Simulation summary

Q: What does r²SCAN give for ZrPdSi in P-6m2?
A: The unit cell volume is 50.05 Å³ and the number of atoms in the cell is 3.

Q: What does r²SCAN give for AlYO3 in P3m1?
A: The volume of the unit cell is 60.93 Å³ and the number of atoms in the cell is 5.

Task: estimate the MEAM (force field) result for Fe2CoNi in Pmma (remark: doubtful: it relaxed to a cell whose proportions differ from the given one's by over 8%).
Answer: volume of the conventional unit cell (Z = 2) 91.69 Å³ and volume per atom 11.46 Å³

Task: estimate the r²SCAN result for HfNb in P4/nmm.
Answer: volume of the conventional unit cell 80.52 Å³ and number of atoms in the cell 4

Task: estimate the SevenNet-0 (machine-learned potential) result for TaS in P63/mmc.
Answer: unit cell volume (Z = 2) 61.76 Å³ and volume per atom 15.44 Å³

Q: What does HSE06 give for CuTe2S in Cm?
A: The volume of the conventional unit cell (8 atoms) is 197.2 Å³.

Q: What does PET-MAD-S 1.6 (machine-learned potential) give for rock-salt RbF in Fm-3m?
A: The conventional cell volume (8 atoms) is 177.8 Å³.

Task: estimate the PET-OMAD-S (machine-learned potential) result for V3SnC in Cmcm.
Answer: volume of the unit cell (20 atoms) 265.8 Å³